Computed values

ensemble Monte Carlo (on r2SCAN's valleys corrected by HSE06) gives monoclinic Ag2In4Se7 (space group C2, monoclinic) (bands: hse06, direction: fastest, kelvin: 300, field: 20, length: 50) a mean velocity of electrons over their first 50 nm at 20 kV/cm of 1.34 10⁷ cm/s and an electron mobility along the field by Monte Carlo of 1200 cm²/(V s).